r²SCAN+rVV10 run on tetragonal K3Li2Ag4Sb3S12 (I-4) finished: shear modulus = 14 GPa, Young's modulus = 36 GPa
r²SCAN run on orthorhombic SrLa3Al2 (Pmc21) finished: shear modulus = 18.6 GPa, Young's modulus = 47.6 GPa, Poisson ratio = 0.28, density = 4.87 g/cm³, hydrostatic bulk modulus = 35.9 GPa, universal anisotropy index = 0.19
r²SCAN run on monoclinic CuInHfS3 (P21/m) finished: shear modulus = 17.2 GPa, Young's modulus = 45.3 GPa, Poisson ratio = 0.31, density = 5.74 g/cm³, hydrostatic bulk modulus = 36.5 GPa, universal anisotropy index = 5.7
r²SCAN+rVV10 run on triclinic C15H11ClO (P-1) finished: shear modulus = 5.3 GPa, Young's modulus = 13.9 GPa, Poisson ratio = 0.32, density = 1.46 g/cm³, hydrostatic bulk modulus = 12.0 GPa, universal anisotropy index = 4.2
r²SCAN+rVV10 run on La2SbTe (P4/mmm) finished: shear modulus = 32 GPa, Young's modulus = 82 GPa
r²SCAN run on Ca2Ir2ZnSn3 (Cm) finished: shear modulus = 38.0 GPa, Young's modulus = 97.6 GPa, Poisson ratio = 0.29, density = 8.53 g/cm³, hydrostatic bulk modulus = 73.0 GPa, universal anisotropy index = 0.94
r²SCAN run on tetragonal Cr2Ir3Zn (P4/mmm) finished: shear modulus = 119 GPa, Young's modulus = 305 GPa, Poisson ratio = 0.28, density = 15.2 g/cm³, hydrostatic bulk modulus = 233 GPa, universal anisotropy index = 0.99
r²SCAN run on Cs2KAgF6 (Fm-3m) finished: shear modulus = 17.6 GPa, Young's modulus = 45.7 GPa, Poisson ratio = 0.29, density = 4.48 g/cm³, hydrostatic bulk modulus = 37.1 GPa, universal anisotropy index = 1.1
r²SCAN run on hexagonal Y2MnIr3 (P63/mmc) finished: shear modulus = 62 GPa, Young's modulus = 167 GPa
r²SCAN run on monoclinic MgB2C6 (P21/c) finished: shear modulus = 104 GPa, Young's modulus = 255 GPa
r²SCAN run on tetragonal LaW2Si2C (P4/mmm) finished: shear modulus = 122 GPa, Young's modulus = 300 GPa, Poisson ratio = 0.23, density = 9.72 g/cm³, hydrostatic bulk modulus = 184 GPa, universal anisotropy index = 0.25
r²SCAN run on tetragonal CaCoN (P42/mmc) finished: shear modulus = 59.4 GPa, Young's modulus = 151 GPa, Poisson ratio = 0.27, density = 4.20 g/cm³, hydrostatic bulk modulus = 104 GPa, universal anisotropy index = 1.4
r²SCAN run on hexagonal IrZn2Ga (P63/mmc) finished: shear modulus = 44.9 GPa, Young's modulus = 122 GPa, Poisson ratio = 0.36, density = 10.6 g/cm³, hydrostatic bulk modulus = 141 GPa, universal anisotropy index = 0.17
r²SCAN+rVV10 run on monoclinic Ba3Zn2As2P2 (C2/m) finished: shear modulus = 30.4 GPa, Young's modulus = 75.5 GPa, Poisson ratio = 0.24, density = 5.23 g/cm³, hydrostatic bulk modulus = 48.5 GPa, universal anisotropy index = 0.33
r²SCAN run on triclinic Mg7OsBe8Si16P32 (P1) finished: shear modulus = 44 GPa, Young's modulus = 114 GPa
r²SCAN run on tetragonal Fe3Ni (P4/mmm) finished: shear modulus = 82 GPa, Young's modulus = 214 GPa